At the r2SCAN+rVV10 level, CdAs (I4/mmm, no. 139) shows a cell volume (Z = 4) of 230.3 Å³.